Simulation summary

Calculations on 3C-SiC (space group F4̄3m, cubic) with r²SCANh yield a unit cell volume of 82.24 Å³ and a number of formula units Z of 4. Calculations on Hf₂AlSiGe (space group Imm2, orthorhombic) with optPBE-vdW yield a volume of the conventional unit cell (10 atoms) of 175.8 Å³. With DFT-PBEsol, we obtain for Hf₃Fe₄In (space group R3̄m, rhombohedral) a unit cell volume (hexagonal axes, Z = 3) of 350.7 Å³. With DFT-r2SCAN, we obtain for Ge3Sn3Pb2 (space group C2) a cell volume V of 509.3 Å³ and a number of atoms in the cell of 16. With DFT-PBE, we obtain for PbBi (space group R3̄m, rhombohedral) a unit cell volume (hexagonal axes, Z = 3) of 192.9 Å³. With DFT-r2SCAN, we obtain for RuSi (space group I4/mmm, tetragonal) a unit-cell volume (16 atoms) of 212.3 Å³ and a volume per atom of 13.27 Å³. With HSE06+D3, we obtain for In2SnTe (space group I-42d) a conventional cell volume (16 atoms) of 554.4 Å³. Calculations on PdZr₇Ge₈O₃₂ (space group C2, monoclinic) with DFT-r2SCAN yield a unit-cell volume of 1006 Å³ and a number of atoms in the cell of 96.